Simulation summary

When delafossite PdCoO2 (space group #166) is calculated with PET-OMAD-S (machine-learned potential), the entropy at 298.15 K is 64.88 J/(mol K).
When La2Cu4ZnSn (space group P-3m1) is calculated with r2SCAN, the energy above hull is 95 meV/atom, the cohesive energy is 3.82 eV/atom, the states at Fermi level is 0.66 per eV per atom, the unenhanced Sommerfeld coefficient is 12.56 mJ/(mol K²), the density is 7.39 g/cm³ and the formation energy with spin-orbit coupling is -0.302 eV/atom.
We ran r2SCAN on Zr2GaSi (space group #11) and found that its energy above hull is 0.0 meV/atom, its cohesive energy is 5.61 eV/atom, its states at Fermi level is 0.40 per eV per atom, its unenhanced Sommerfeld coefficient is 3.76 mJ/(mol K²) and its density is 6.31 g/cm³.
We ran r2SCAN on Y5Ag4Zn (space group P4/mmm) and found that its energy above hull is 0.0 meV/atom, its cohesive energy is 3.69 eV/atom, its states at Fermi level is 0.60 per eV per atom, its unenhanced Sommerfeld coefficient is 14.2 mJ/(mol K²) and its density is 6.63 g/cm³.